{"formula": "cubic In₈As₇P", "sg": "F4̄3m, No. 216", "xc": "HSE06 + SOC", "intrinsic charge-carrier density (ni, 300 K) [cm^-3]": 1.6e+14, "intrinsic charge-carrier density (ni, 600 K) [cm^-3]": 5.1e+16, "intrinsic charge-carrier density (ni, 900 K) [cm^-3]": 4.8e+17}
{"formula": "orthorhombic Rb₂PbBr₄", "sg": "Pbam, No. 55", "xc": "r²SCAN+rVV10 shifted to the HSE06 gap", "energy at which direct absorption first reaches 1 per micrometre [eV]": 4.11, "calculated absorption onset energy minus bandgap [eV]": 0.45, "energy at which direct absorption first reaches 10 per micrometre [eV]": 4.87, "absorption coefficient at 589 nm from direct transitions [per μm]": 0.00, "η_max of an ideal 0.5 μm thick solar cell (direct transitions only) [%]": 0.0}